{"compound": "AuRbS3Zr", "space_group": "No. 11", "method": "r²SCAN+rVV10", "electron mass (along b) [m_e]": 0.64, "electron mass (along [101]) [m_e]": 0.92, "electron mass (at 6° from [10−1]) [m_e]": 28}